We ran DFT (r2SCAN) on Ca₄ZrNb₃N₈ (space group R3̄m) and found that its modulus of elasticity in shear is 146 GPa, its modulus of elasticity in tension is 352 GPa, its Poisson's ratio is 0.20, its crystallographic density D_x is 5.39 g/cm3, its inverse volume compressibility is 197 GPa and its elastic anisotropy index Aᵁ is 0.06.

When pyrochlore Bi2Sn2O7 (space group Fd-3m) is calculated with DFT (r2SCAN), the modulus of elasticity in shear is 79.8 GPa, the modulus of elasticity in tension is 208 GPa, the Poisson's ratio is 0.30, the crystallographic density D_x is 8.50 g/cm3, the inverse volume compressibility is 176 GPa and the elastic anisotropy index Aᵁ is 0.01.

When LaCo₂Al₁₀ (space group Cmcm) is calculated with DFT (r2SCAN), the modulus of elasticity in shear is 76.5 GPa, the modulus of elasticity in tension is 187 GPa, the Poisson's ratio is 0.22, the crystallographic density D_x is 4.28 g/cm3, the inverse volume compressibility is 111 GPa and the elastic anisotropy index Aᵁ is 0.02.

We ran r²SCAN+rVV10 on ordered La₃AsTe₁.₅S₀.₅ (space group C2/m) and found that its modulus of elasticity in shear is 37.0 GPa, its modulus of elasticity in tension is 93.7 GPa, its Poisson's ratio is 0.27, its crystallographic density D_x is 6.28 g/cm3, its inverse volume compressibility is 67.3 GPa and its elastic anisotropy index Aᵁ is 1.9.

We ran DFT (r2SCAN) on NaZn₂ScO₄ (space group R3̄m) and found that its modulus of elasticity in shear is 60 GPa and its modulus of elasticity in tension is 155 GPa.

We ran DFT (r2SCAN) on Y₃MgZn₄ (space group R3̄m) and found that its modulus of elasticity in shear is 36.2 GPa, its modulus of elasticity in tension is 91.3 GPa, its Poisson's ratio is 0.26, its crystallographic density D_x is 5.37 g/cm3, its inverse volume compressibility is 63.3 GPa and its elastic anisotropy index Aᵁ is 0.28.

We ran DFT (r2SCAN) on NiAlIO₆ (space group P4₂nm) and found that its modulus of elasticity in shear is 111 GPa, its modulus of elasticity in tension is 282 GPa, its Poisson's ratio is 0.27, its crystallographic density D_x is 5.67 g/cm3, its inverse volume compressibility is 199 GPa and its elastic anisotropy index Aᵁ is 0.82.

We ran r²SCAN+rVV10 on Cu₃Ga₃Te₄Se₂ (space group C2) and found that its modulus of elasticity in shear is 29.1 GPa, its modulus of elasticity in tension is 75.5 GPa, its Poisson's ratio is 0.30, its crystallographic density D_x is 5.90 g/cm3, its inverse volume compressibility is 61.8 GPa and its elastic anisotropy index Aᵁ is 0.74.

When CrNi₆Ga (space group P4/mmm) is calculated with DFT (r2SCAN), the modulus of elasticity in shear is 91 GPa and the modulus of elasticity in tension is 237 GPa.

When Sc₃HfPt₄PbBi₃ (space group P4̄3m) is calculated with DFT (r2SCAN), the modulus of elasticity in shear is 50 GPa and the modulus of elasticity in tension is 131 GPa.

We ran r²SCAN+rVV10 on C₁₈H₁₂N₂O₄ (space group P1̄) and found that its modulus of elasticity in shear is 5.9 GPa, its modulus of elasticity in tension is 15.3 GPa, its Poisson's ratio is 0.29, its crystallographic density D_x is 1.47 g/cm3, its inverse volume compressibility is 9.7 GPa and its elastic anisotropy index Aᵁ is 4.6.

When Bi2MnScO6 (space group C2/c) is calculated with r²SCAN+U, the modulus of elasticity in shear is 60.8 GPa, the modulus of elasticity in tension is 151 GPa, the Poisson's ratio is 0.24, the crystallographic density D_x is 7.80 g/cm3, the inverse volume compressibility is 90.3 GPa and the elastic anisotropy index Aᵁ is 0.43.

Experimentally, KSnS4 (P21/c) has a density of 2.95 g/cm³ (monoclinic, calculated from the measured cell, X-ray). When KSnS₄ (space group P2₁/c) is calculated with r²SCAN+rVV10, the modulus of elasticity in shear is 12.6 GPa, the modulus of elasticity in tension is 32.1 GPa, the Poisson's ratio is 0.27, the crystallographic density D_x is 2.97 g/cm3, the inverse volume compressibility is 21.2 GPa and the elastic anisotropy index Aᵁ is 1.5.

We ran r²SCAN+rVV10 on SnBiAs₂ (space group R3̄m) and found that its modulus of elasticity in shear is 36.2 GPa, its modulus of elasticity in tension is 93.1 GPa, its Poisson's ratio is 0.29, its crystallographic density D_x is 7.95 g/cm3, its inverse volume compressibility is 72.6 GPa and its elastic anisotropy index Aᵁ is 1.4.

We ran DFT (r2SCAN) on TiIr₂ (space group C2/m) and found that its modulus of elasticity in shear is 157 GPa and its modulus of elasticity in tension is 399 GPa.

When MoIr₅ (space group P6̄2m) is calculated with DFT (r2SCAN), the modulus of elasticity in shear is 178 GPa, the modulus of elasticity in tension is 460 GPa, the Poisson's ratio is 0.29, the crystallographic density D_x is 20.4 g/cm3, the inverse volume compressibility is 367 GPa and the elastic anisotropy index Aᵁ is 0.30.